{"formula": "CaCd3", "sg": "Pm-3m", "xc": "DFT-PBEsol", "remark": "doubtful", "λe-ph": 0.729, "mean free path le of conduction electrons at room temperature [nm]": 5.583}
{"formula": "AlGaMgO4", "sg": "No. 74", "xc": "Boltzmann equation in r²SCAN", "Wigner coherence term as a fraction of the total lattice thermal conductivity at room temperature (r2SCAN, Boltzmann transport) [%]": 2.85, "anisotropy factor κ_lat(max)/κ_lat(min) at room temperature from the BTE with the r2SCAN meta-GGA": 1.20, "r2SCAN phonon thermal conductivity κph in the direction of poorest heat conduction at room temperature [W/mK]": 23.0, "average phonon broadening relative to mode frequency at room temperature from the BTE with the r2SCAN functional [%]": 0.81, "average κL at room temperature (BTE, r2SCAN) [W/mK]": 24.55}
{"formula": "YCeGeCl2", "sg": "No. 156", "xc": "r²SCAN+rVV10", "mean Ce Bader volume [Å³]": 21.9, "mean Y Bader volume [Å³]": 16.4, "mean Ge Bader volume [Å³]": 34.4, "mean Cl Bader volume [Å³]": 32.3}
{"formula": "Ag2Al2Te3Se", "sg": "C2", "xc": "r²SCAN+rVV10 shifted to the HSE06 gap", "n(0)": 2.66, "electronic contribution to the dielectric constant": 7.09, "RI at 589 nm": 2.97, "Δn (long-wavelength limit)": 0.042, "refractive-index anisotropy at 589 nm": 0.052, "direct absorption onset at α = 1 μm⁻¹ [eV]": 2.27}
{"formula": "SrCa7Ni4", "sg": "P1", "case": "+1.5% biaxial strain in the (100) plane", "xc": "hybrid DFT (HSE06)", "cell volume per atom [Å³/atom]": 30.8}
{"formula": "Pd3BiO6", "sg": "No. 65", "xc": "DFT (r2SCAN)", "K0 [GPa]": 187}
{"formula": "Ag2CdSnSe2S2", "sg": "Fmm2", "case": "interstitial H, in the growth that favours it most", "xc": "r²SCAN+rVV10 with HSE06 band edges", "defect formation energy ΔHD,q (q = +1, EF = EV) [eV]": 0.68, "defect formation energy ΔHD,q (q = 0, EF = EV) [eV]": 1.57, "defect formation energy ΔHD,q (q = -1, EF = EV) [eV]": 2.74}
{"formula": "GaAu4Ca2Ge3", "sg": "No. 115", "xc": "MS-B86bl", "remark": "doubtful: it includes the strain energy of another functional's geometry", "formation energy [eV/atom]": -0.57}
{"formula": "HgZn3S4", "sg": "P3m1", "xc": "DFT-PBEsol", "lowest ω_opt(Γ) (< 0 if imaginary) [cm⁻¹]": 29.68}
{"formula": "TeAsI", "sg": "P3m1", "xc": "TASK", "calculated smallest direct gap [eV]": 1.508}
{"formula": "In4PdBa", "sg": "No. 51", "xc": "DFT (r2SCAN)", "5p-projected electron count per In site in the occupied bands": 2.1, "mean energy of the filled indium 5p states measured from the Fermi level [eV]": -2.98}
{"formula": "ordered Ga0.5Al0.5Se", "sg": "No. 15", "xc": "r²SCAN+rVV10", "average Ga Bader charge [e]": 0.58, "average Al Bader charge [e]": 2.22, "average Se Bader charge [e]": -1.40}